DFT results

Q: What does r2SCAN+U give for RaMn(AsO4)2 (space group C2/m)?
A: The Ra-site Vzz is -29.8 ×10²¹ V/m², the EFG asymmetry (Ra) is 0.34, the Mn-site Vzz is -2.08 ×10²¹ V/m², the EFG asymmetry (Mn) is 0.47, the unsigned quadrupole coupling constant (QCC) of Mn is 16.6 MHz and the highest Mn NQR frequency is 4.79 MHz.